Computed values

* Ta$_2$MoSe$_6$ (C2/m, no. 12): r²SCAN+rVV10 DOS at E$_F$ with SOC 0.29 per eV per atom
* ScSbTe$_3$ (P3m1, no. 156): HSE06+D3 heat of formation -0.76 eV per atom
* Sc$_5$Sn$_3$ (P6$_3$/mcm, no. 193): DFT (r2SCAN) unscreened plasma energy of the conduction electrons 1.67 eV, lowest plasmon excitation energy 14.36 eV, plasmonic figure of merit −ε′/ε″ at 633 nm 0.03, absorptance averaged over the solar spectrum in the opaque limit 49 %, fraction of daylight transmitted by a 10-nm-thick film 28 %, width of the hyperbolic frequency range 0.00 eV
* SrGaGe(0001) surface (P6$_3$/mmc, no. 194), Ga-terminated, with Ge beneath: DFT (r2SCAN) work function Φ 4.59 eV
* hexagonal CuAlO$_2$ (10$\bar{1}$0)/cubic CaSe (100) interface: r²SCAN+rVV10 work per unit area to separate the interface into two free surfaces 0.469 J m⁻², minimum distance across the interface d$_{min}$ 2.48 Å, interface dipole barrier 0.0669 eV
* Na$_2$NiO$_2$ (R$\bar{3}$m, no. 166): DFT (r2SCAN) lowest optical-branch frequency at the BZ center (negative for an imaginary mode) 57.65 cm-1
* C$_5$H$_6$ClN$_3$O$_3$ (P2$_1$/c, no. 14): r²SCAN+rVV10 m$_e$* along a 1.5 mₑ
* CaNiP2O7 (P-1): r²SCAN+U hole effective mass at 40° from the normal to the ab plane 8.0 mₑ, m$_h$* (12° from b) 21 mₑ